{"compound": "LuScS2BrCl", "space_group": "Pmm2", "method": "PET-OMAD-S+D3(BJ) (machine-learned potential)", "highest phonon frequency at q = 0 for the cell used in the calculation [cm-1]": 332.6, "energy relative to the composition-weighted average of LuScS2Br2 and LuScS2Cl2 in their Pmm2 forms [meV per atom]": 1.196}
{"compound": "Pd3Au3Ag3In5Sn", "space_group": "R3", "method": "PET-OMat-S (machine-learned potential)", "highest phonon frequency at q = 0 for the cell used in the calculation [cm-1]": 178.9}